Simulation summary

When MgNiPtO4 (Imma) is calculated with r2SCAN+U, the largest on-site spin moment (sphere-integrated) is 1.69 μB and the E(best non-AM order) − E(best AM order) is -9.7 meV per magnetic atom. We ran r2SCAN+U on MnTeO4 (Cmmm) and found that its largest on-site spin moment (sphere-integrated) is 4.08 μB. We ran r2SCAN+U+rVV10 on NiAl2Cl8 (C2/c) and found that its largest on-site spin moment (sphere-integrated) is 1.68 μB. We ran r2SCAN+U on AcMnO4 (I41/amd) and found that its largest on-site spin moment (sphere-integrated) is 1.54 μB. We ran r²SCAN on MnPd4Au (Cmmm) and found that its largest on-site spin moment (sphere-integrated) is 4.25 μB. When Na2HgNiF7 (Imma) is calculated with r2SCAN+U, the largest on-site spin moment (sphere-integrated) is 0.91 μB and the E(best non-AM order) − E(best AM order) is -0.4 meV per magnetic atom. When Mn4ZnSiC2 (P-6m2) is calculated with r²SCAN, the largest on-site spin moment (sphere-integrated) is 2.42 μB, the splitting between spin-up and spin-down bands averaged over the top 1 eV of filled states is 0.026 eV, the mean spin splitting ⟨ΔEs⟩ of the empty bands (lowest 1 eV) is 0.019 eV, the max. current spin polarization P_max is 0.0 % and the E(best non-AM order) − E(best AM order) is 9.9 meV per magnetic atom. When AcMnO2S (Cmcm) is calculated with r²SCAN, the largest on-site spin moment (sphere-integrated) is 3.08 μB. We ran r²SCAN on ZrCoPdZn (F-43m) and found that its largest on-site spin moment (sphere-integrated) is 1.57 μB. We ran r2SCAN+rVV10 on C10H8MnN14 (P-1) and found that its largest on-site spin moment (sphere-integrated) is 4.12 μB. We ran r²SCAN on MnPt2Sn4 (R-3m) and found that its largest on-site spin moment (sphere-integrated) is 3.97 μB. We ran r²SCAN on MgMn2AlGe2 (P4mm) and found that its largest on-site spin moment (sphere-integrated) is 3.46 μB, its splitting between spin-up and spin-down bands averaged over the top 1 eV of filled states is 0.181 eV, its mean spin splitting ⟨ΔEs⟩ of the empty bands (lowest 1 eV) is 0.15 eV, its max. current spin polarization P_max is 15 % and its E(best non-AM order) − E(best AM order) is 25 meV per magnetic atom. When TlSr2YCu2O7 (P4/mmm) is calculated with r2SCAN+U, the largest on-site spin moment (sphere-integrated) is 0.59 μB. We ran r2SCAN+rVV10 on TlFeSe2 (C2/m) and found that its largest on-site spin moment (sphere-integrated) is 3.24 μB. Experiment gives it an ordered moment of 2.1 μB (for Fe, moment perpendicular to chain). We ran r²SCAN on TiPd5Zn4 (P4/mmm) and found that its largest on-site spin moment (sphere-integrated) is 0.62 μB. We ran r2SCAN+U on CoMnAlO4 (P4122) and found that its largest on-site spin moment (sphere-integrated) is 3.96 μB and its E(best non-AM order) − E(best AM order) is -11 meV per magnetic atom.